With r2SCAN, we obtain for VFe<sub>2</sub>Pt<sub>6</sub> (Fmmm) an energy of formation of -0.4 eV per atom. With HISS, we obtain for AgNi<sub>2</sub>IO<sub>6</sub> (R3) (remark: not the ground state) a volume of 11 Å³ per atom. With r2SCAN, we obtain for Ta4NbW (C2/m) (+1.6% biaxial strain in the (010) plane) a longest distance from Nb to its first shell of neighbours of 2.858 Å and a strain normal to the (010) plane of -1.636 %. With HSE06, we obtain for Ag<sub>2</sub>ZnSnS<sub>3</sub>Se (Cm) an energy of formation of -0.5 eV per atom. With r2SCAN+rVV10 with HSE06 band edges, we obtain for 1L ZrS<sub>2</sub> supported on Au(110) (remark: this method failed a lab check: a barrier's change between two contacts, against spectra) an electron barrier of 0.327 eV and a hole barrier of 1.659 eV. Calculations on CoRh<sub>2</sub>Pt<sub>9</sub> (P4/mmm) with r2SCAN yield a states at the Fermi level per eV per atom of its element (Co 3d) of 0.67, a states at the Fermi level per eV per atom of its element (Rh 4d) of 1.90 and a states at the Fermi level per eV per atom of its element (Pt 5d) of 1.17. With r2SCAN, we obtain for the Ag<sub>8</sub>GaAl<sub>2</sub> (011) surface (P2<sub>1</sub>/m) a work function of 4.4 eV. Calculations on CuHgNiF<sub>6</sub> (P4<sub>2</sub>nm) with r2SCAN+U yield an other spins edge below the valence band top of 0.26 eV and an other spins edge above the conduction band bottom of 0.24 eV. Calculations on Sr<sub>2</sub>Ga (C2/m) with r2SCAN+rVV10 yield a density of 3.41 g/cm³, an energy above competing phases of 24 meV/atom, a cohesive energy of 2.62 eV/atom and a states at Fermi level of 0.81 per eV per atom. With r2SCAN, we obtain for Ti<sub>5</sub>VGa<sub>6</sub> (Immm) a states at the Fermi level of 0.47 per eV per atom. Calculations on LiO (P42/mnm) (-0.8% uniaxial strain along [100]) with HSE06+BSE yield a binding energy of the lowest direct exciton of 3.845 eV and an energy of the lowest bright exciton of 4.945 eV. With r2SCAN, we obtain for Li<sub>5</sub>CuO<sub>4</sub> (C2/m) a lowest optical phonon at the zone centre (negative if imaginary) of 253.2 cm⁻¹. Calculations on calcium zirconate (CaZrO<sub>3</sub>) (Pnma) with HSE06 yield a theoretical least direct gap of 5.22 eV and a theoretical band gap with spin-orbit coupling of 5.21 eV. With RPA@PBEsol, we obtain for AgGa (Pm-3m) (remark: doubtful: it includes the strain energy of another functional's geometry) an energy of formation of 0.1 eV per atom. With PET-OMAD-S+D3(BJ) (machine-learned potential), we obtain for ordered Bi<sub>2</sub>Se<sub>0.5</sub>S<sub>0.5</sub>Te<sub>2</sub> (Pm) a shear modulus (Hill average) of 22.66 GPa, a Young's modulus (Hill average) of 57.81 GPa and a Poisson's ratio (Hill average) of 0.276. Calculations on AgSc<sub>2</sub>AsSe<sub>2</sub> (I-4m2) with HSE06 yield a volume of 28 Å³ per atom.